Computed values

According to r²SCAN-L, cubic VPd₃ (Pm3̄m) (biaxially strained by +1% in the (001) plane) (remark: doubtful) has a mean Fermi velocity of 2.527 10⁵ m/s.
At the GGA-PBEsol level, ScLa2 (I4/mmm) (remark: doubtful) shows a mean Fermi velocity of 2.409 10⁵ m/s.
According to LDA (VWN), tetragonal LaYSn₂ (P4/mmm) (remark: doubtful) has a mean Fermi velocity of 2.897 10⁵ m/s.
At the r²SCAN level, InAlZn2 (P4/mmm) (remark: doubtful) shows a mean Fermi velocity of 11.10 10⁵ m/s.
At the r²SCAN level, tetragonal PdAgGa₂ (P4/mmm) (remark: doubtful) shows a mean Fermi velocity of 9.141 10⁵ m/s.
According to GGA-PBEsol, rhombohedral Sc₂TeS (R3m) (biaxially strained by -2% in the (112̄0) plane) has a mean Fermi velocity of 2.831 10⁵ m/s, an energy relative to the unstrained cell of 9.584 meV/atom and a mean in-plane stress, positive in tension of -3.851 GPa.
According to GGA-PBEsol, tetragonal WRhNi₂ (I4/mmm) (biaxially strained by -0.5% in the (100) plane) has a mean Fermi velocity of 3.266 10⁵ m/s, an energy relative to the unstrained cell of 0.632 meV/atom and a mean in-plane stress, positive in tension of -1.656 GPa.
At the HSE06 level, MgSn3 (Pm-3m) (remark: doubtful) shows a mean Fermi velocity of 9.560 10⁵ m/s.
At the HISS level, orthorhombic Ba₃La (Cmmm) (remark: doubtful) shows a mean Fermi velocity of 2.613 10⁵ m/s.
According to HSE12s, cubic SnAgGe (F4̄3m) (remark: doubtful) has a mean Fermi velocity of 10.21 10⁵ m/s.
According to HSE12s, Ca2InSn (P4/mmm) (remark: doubtful) has a mean Fermi velocity of 7.561 10⁵ m/s.
At the WC level, tetragonal Ta₃Al (P4/mmm) (remark: doubtful) shows a mean Fermi velocity of 3.481 10⁵ m/s.